Simulation summary

| Crystal | Symmetry | Method | Result |
|---|---|---|---|
| SbS2 | C2/m | r2SCAN+rVV10 | unit cell volume (24 atoms) 575.0 Å³ |
| TeSe3 | R-3c | r²SCAN | unit cell volume (hexagonal axes) 602.4 Å³; number of formula units Z 6 |
| W2Ga | I4/mcm | HSE06 | unit cell volume (12 atoms) 182.1 Å³; volume per atom 15.17 Å³ |
| V3O7 | C2/c | r2SCAN+U | unit cell volume 1469 Å³; number of formula units Z 12 |
| cubic perovskite TiBaO3 | - | vdW-DF-cx | unit cell volume 62.95 Å³; number of atoms in the cell 5 |
| PaBaAs2 | R-3m | r2SCAN+rVV10 | unit cell volume (hexagonal axes, 12 atoms) 360.4 Å³ |
| Ir3Te2 | R32 | PBEsol | unit cell volume (hexagonal axes, Z = 3) 295.5 Å³ |
| SnNiGe | F-43m | optB88-vdW | unit cell volume 222.8 Å³; number of atoms in the cell 12 |
| OsB | P63/mmc | PBE | unit cell volume (4 atoms) 41.92 Å³ |
| Ga3Co5 | Cmmm | r²SCAN | unit cell volume (Z = 2) 185.3 Å³ |
| InRbAs | C2/m | MACE-MPA-0 (machine-learned potential) | unit cell volume (12 atoms) 409.5 Å³ |
| TiO2 | P3121 | PBEsol | unit cell volume 176.2 Å³; number of atoms in the cell 9 |
| Sc2BN3 | P-3m1 | LDA | unit cell volume (6 atoms) 53.90 Å³; volume per atom 8.983 Å³ |
| Al3AuRu2 | P4/mmm | SevenNet-0 (machine-learned potential) | unit cell volume (Z = 1) 86.34 Å³ |
| NiCoSi2 | Pmc21 | PBEsol | unit cell volume (Z = 2) 92.74 Å³ |
| MoSSe | P3m1 | vdW-DF-C09 | unit cell volume (12 atoms) 227.1 Å³ |
| cubic BaF2 | - | LDA | unit cell volume 224.2 Å³; number of atoms in the cell 12 |
| TaTmEu2O6 | C2/m | r²SCAN | unit cell volume (20 atoms) 274.0 Å³; volume per atom 13.70 Å³ |
| Tc4Ti6Sr15O35 | Immm | r²SCAN | unit cell volume (120 atoms) 1570 Å³; volume per atom 13.08 Å³ |
| FeMnNi2 | P4/mmm | PBEsol | unit cell volume (Z = 1) 42.84 Å³ |
| Ni2Ta | Fd-3m | r²SCAN | unit cell volume 304.1 Å³; number of atoms in the cell 24 |
| CuZr | P4/nmm | LDA | unit cell volume (Z = 2) 65.66 Å³ |
| TlKCO3 | C2/c | r²SCAN | unit cell volume (24 atoms) 391.2 Å³; volume per atom 16.30 Å³ |
| C26H26Br2N4O2 | P-1 | r2SCAN+rVV10 | unit cell volume 580.8 Å³; number of formula units Z 1; volume per atom 9.680 Å³ |